DFT results

At the DFT-LDA level, tetragonal SrHfO3 [I4/mcm] (-0.75% uniaxial strain along [110]) shows an electron band mass of 0.61 m_e.
According to r²SCAN, AgMgVO4 [Pnma] has a hole mass along the b-axis of 1.7 m_e, a m*$_{h}$,a of 4.0 m_e and a hole effective mass along [001] of 7.5 m_e.
According to HSE, BiBS3 [R-3] has a theoretical band-gap energy of 1.46 eV.
According to r2SCAN+rVV10, rhombohedral NaYO$_{2}$ (sodium yttrium oxide) [#166] has a calculated density of 4.39 g/cm³ and a cohesive energy of the solid of 5.88 eV per atom.